- MnZrSi2 [No. 71], (1 1 0) surface plane: r2SCAN surface energy 1.87 J/m²
- Rh6La2B [No. 225], (1 1 1) surface plane, terminated by LaRh3 over B: r2SCAN surface energy 1.55 J/m²
- Na7Cd2 [P-3m1], (10-12) surface: r2SCAN+rVV10 surface energy 0.34 J/m²
- Bi2CaF12 [No. 2], (0 0 1) surface plane, terminated by F over F and BiF: r2SCAN+rVV10 surface energy 0.16 J/m²
- TlKCl4 [No. 88], (0 0 1) surface plane, 3.8 Å film: HSE06 surface energy 0.06 J/m²
- Al4Cu2Ti [No. 160], (11-20) surface plane, 5.6 Å film: rev-vdW-DF2 (remark: doubtful: it includes the strain energy of another functional's geometry) surface energy 1.32 J/m²
- MoTe2O7 [P21/c], (011) surface, ending in half a plane of O over Te: r2SCAN surface energy 0.38 J/m²
- OsReTa2HfB2 [No. 38], (0 1 7) surface plane: r2SCAN surface energy 3.29 J/m²
- CdAg2GeSe4 [No. 82], (1 0 1) surface plane: r2SCAN surface energy 0.30 J/m²
- Cd5OS4 [No. 119], (1 0 0) surface plane, 8.1 Å film: optPBE-vdW (remark: doubtful: it includes the strain energy of another functional's geometry) surface energy 0.51 J/m²
- sarcopside-type Ni3(PO4)2 [P21/c], (100) surface, ending in O over NiPO2: r2SCAN+U surface energy 0.60 J/m²
- Sn2Zn3Cs2 [No. 199], (1 0 0) surface plane: r2SCAN surface energy 0.35 J/m²
- SnSrLi2Se4 [No. 121], (1 0 0) surface plane, 3.5 Å film: HSE06 surface energy 0.32 J/m²
- Ta4Ba3O12 [No. 229], (2 1 1) surface plane: r2SCAN surface energy 1.39 J/m²
- AlTa2C MAX phase, (0001) surface plane: r2SCAN surface energy 2.56 J/m²
- tetragonal bismuth oxychloride, (0 0 1) surface plane: r2SCAN+rVV10 surface energy 0.22 J/m²